First-principles data

Compound; Symmetry; System; Functional; Mean isomer shift δ with respect to metallic ruthenium [mm/s]
V6FeRu5; Immm; Ru-99 Moessbauer spectrometry; r2SCAN meta-GGA; 0.12
Hf6Ru7Ga16; Fm-3m; Ru-99 Moessbauer spectrometry; r2SCAN meta-GGA; -0.37